DFT results

r2SCAN run on In2Ga2SeTe3 (R3m), -3.6% biaxial strain in the (0001) plane, other dimensions held finished: mean distance to the nearest neighbour = 2.897 Å, shortest distance from In to its first shell of neighbours = 2.817 Å, longest distance from In to its first shell of neighbours = 3.034 Å
r2SCAN run on YPt2CuAl (I-4m2, no. 119) finished: states at the Fermi level per eV per atom of its element (Y 4d) = 0.49, states at the Fermi level per eV per atom of its element (Pt 5d) = 0.19, states at the Fermi level per eV per atom of its element (Cu 3d) = 0.13, states at the Fermi level per eV per atom of its element (Al 3p) = 0.42
r2SCAN+U run on MnIrAsO6 (P-31c, no. 163) finished: bulk over shear modulus = 1.85, longitudinal sound speed = 5.57 km/s, transverse sound speed = 3.12 km/s, mean sound speed = 3.47 km/s, Debye temperature = 469 K, minimum lattice thermal conductivity = 1.4 W/(m K)
r2SCAN run on Sr3Cu2Ge4 (C2/m, no. 12) finished: formation energy = -0.6 eV per atom
PBEsol run on TaSi (Pnma), +0.5% uniaxial strain along [001] finished: lowest optical phonon at the zone centre (negative if imaginary) = 97.75 cm⁻¹
r2SCAN run on BaCa2PtO5 (Immm, no. 71) finished: quadrupole coupling size (Ca) = 2.11 MHz, highest NQR line (Ca) = 0.431 MHz
r2SCAN with HSE06 band edges run on langasite-type La3Ga5SnO14, substitutional Al impurity at the Sn site, in the growth that favours it most (remark: further charges may be stable; By its imaginary polar vibration the perfect crystal would distort at 0 K, and these numbers are for the undistorted form) finished: formation energy with Fermi level at valence band top (charge -1) = 3.09 eV
r2SCAN run on amorphous InO (atomic ratio In:O = 40:60), substitutional Si impurity at the In site, mean over sites, Fermi level at the valence band's top, against Si and tetragonal In (remark: the same calculation in HSE06 failed its lab check; a learned potential made the glass) finished: formation energy (charge +1) = -4.45 eV
r2SCAN run on Fe2Co3Ge (P-3m1, no. 164), -3% uniaxial strain along [0001] finished: lowest optical phonon at the zone centre (negative if imaginary) = 180.3 cm⁻¹
r2SCAN run on Sr2NiPt3Al4 (P-4m2, no. 115) finished: unscreened plasma energy of free electrons = 4.62 eV, least unscreened plasma energy over polarisations = 3.49 eV, lowest plasmon = 13.71 eV, plasmonic quality −ε1/ε2 at 633 nm = 0.58, sunlight absorbed by an opaque piece = 32 %, daylight through a 10 nm film = 31 %
WC run on Fe3Pt2Pd3 (P-4m2, no. 115), on the lattice of Fe3Pt2Ni3 finished: density of states within about 0.2 eV of the Fermi level = 0.921 states/eV per atom, spin polarisation near the Fermi level = -29.64 %, largest spin moment on one atom = 2.829 μB
r2SCAN run on Sr2GaNbO6 (I4/m, no. 87) finished: electron mass (in the ab plane) = 2.5 m_e, electron mass (along c) = 1.3 m_e